Compound  Symmetry  Functional  Remark  Total spin moment [μB/formula unit]
tripotassium hexafluorocobaltate  P2/m  r2SCAN+U  -  0.00
Fe4Pt2Pd2GaSi2Ge  I4mm  SCAN+rVV10  another spin order may be lower  8.99
Sc5Re2C7  Cmmm  r2SCAN+rVV10  -  0.00
Ba5Sb2O2  P4/mmm  r²SCAN  -  0.00